Simulation summary

ScPt(110)/ZrSiO4(110) interface / r2SCAN+rVV10 / smallest cross-interface atomic separation 2.04 angstrom / interface dipole Δ -0.70 eV
Fm-3m VH2(111) on P-3m1 ZrS2(0001) / r2SCAN+rVV10 / smallest cross-interface atomic separation 2.32 angstrom / interface dipole Δ -0.96 eV
LaRu2(110)/HgF2(110) interface / r2SCAN+rVV10 / smallest cross-interface atomic separation 2.17 angstrom / interface dipole Δ -2.77 eV
Fm-3m Al(111) on R-3 NiTiO3(0001) / r2SCAN+rVV10 / smallest cross-interface atomic separation 1.80 angstrom / interface dipole Δ 0.86 eV
I4/mmm In(101) on F-43m BP(111)B, fit 2 / r2SCAN+rVV10 / smallest cross-interface atomic separation 2.63 angstrom
I4/mmm WSi2(001) on P41212 SiO2(100), fit 4 / r2SCAN+rVV10 / smallest cross-interface atomic separation 1.65 angstrom
Ba2Nb5O9(001)/NbP(001) interface / r2SCAN+rVV10 / smallest cross-interface atomic separation 2.21 angstrom
TiSe2(0001)/cubic CdS(110) interface / r2SCAN+rVV10 / smallest cross-interface atomic separation 3.25 angstrom / interface dipole Δ -0.0817 eV
BaS(100)/Si(100) interface, lattice match 3 / r2SCAN+rVV10 / smallest cross-interface atomic separation 2.20 angstrom / interface dipole Δ -1.82 eV
Cu2GeTe3(010)/InGaSb2(001) [zincblende (100)] interface / r2SCAN+rVV10 / smallest cross-interface atomic separation 2.58 angstrom / interface dipole Δ 0.37 eV
MoSi2(101)/CaCN2(01-12) interface / r2SCAN+rVV10 / smallest cross-interface atomic separation 1.84 angstrom / interface dipole Δ 2.49 eV
Li(110)/Y3Al5O12(110) interface / r2SCAN+rVV10 / smallest cross-interface atomic separation 1.84 angstrom